Calculated properties

monoclinic Y₃Zn₂Ge₄ (C2/m, #12) was studied in r2SCAN meta-GGA, where its bulk modulus equals 82 GPa.
Within r2SCAN meta-GGA, Sr3Ag2Sn4 (C2/m) is found to have a unscreened plasma energy of free electrons of 3.08 eV, a least unscreened plasma energy over polarisations of 1.86 eV, a lowest plasmon of 11.60 eV, a sunlight absorbed by an opaque piece of 52 %, a daylight through a 10 nm film of 26 % and a width of hyperbolic range of 0.00 eV.